- Cu$_{2}$AlBSe$_{4}$ (I$\bar{4}$, no. 82), point defect N$_{\mathrm{Se}}$, under the most favorable growth conditions for the defect: r2SCAN with HSE06 band edges formation energy E$_{f}$ of the defect with charge 0 for a Fermi level at the top of the valence band 3.57 eV, formation energy E$_{f}$ of the defect with charge -1 for a Fermi level at the top of the valence band 3.67 eV